Simulation summary

Calculations on Mg3Cu2 (space group P4/mbm) with r²SCAN yield a nearest neighbours (Cu–Cu) of 2.60 Å and a nearest neighbours (Mg–Cu) of 2.67 Å.
With r²SCAN, we obtain for AlVO4 (space group C2221) (remark: signs depend on the cell's orientation) a second-harmonic coefficient (d14) of 2.75 pm/V.
Calculations on Ca3Pt2Ga9 (space group Immm) with r²SCAN yield a states at Fermi level with spin-orbit coupling of 0.31 per eV per atom.
Calculations on Ca₂In/Ga₂AsP(110) with r²SCAN yield an interface energy of -0.89 J/m².